DFT results

Sr2Cu2CoO7 in P1 by r2SCAN+U -> density of states at the Fermi level 0.29 per eV per atom
Sc2Mo3Si4 in Pnma by r2SCAN -> density of states at the Fermi level 0.26 per eV per atom
Mg3Ni2Zn in Fd-3m by r2SCAN -> density of states at the Fermi level 0.62 per eV per atom
Mn3Fe5 in Pmm2 by r2SCAN -> density of states at the Fermi level 0.76 per eV per atom
TiPd6Tl in P4/mmm by r2SCAN -> density of states at the Fermi level 0.31 per eV per atom
Sr2GaSi2 in C2/m by r2SCAN -> density of states at the Fermi level 0.36 per eV per atom
Sc3InSe in P21/m by r2SCAN -> density of states at the Fermi level 0.59 per eV per atom
Y2TaRuSi2 in P-4m2 by r2SCAN -> density of states at the Fermi level 0.55 per eV per atom
HfZr4O in C2/c by r2SCAN -> density of states at the Fermi level 0.49 per eV per atom
HfTiSbP in P-3m1 by r2SCAN -> density of states at the Fermi level 0.29 per eV per atom
Fe4Co in R-3m by r2SCAN -> density of states at the Fermi level 0.37 per eV per atom
Ca2Au3In6 in P-62m by r2SCAN -> density of states at the Fermi level 0.31 per eV per atom
Ti3Ni12Sn in P4/mmm by r2SCAN -> density of states at the Fermi level 0.11 per eV per atom
La3PdAg2In3 in P-62m by r2SCAN -> density of states at the Fermi level 0.65 per eV per atom
V3Mn2Rh in P4/mmm by r2SCAN -> density of states at the Fermi level 0.62 per eV per atom
CaAu8Al4 in I4/mmm by r2SCAN -> density of states at the Fermi level 0.29 per eV per atom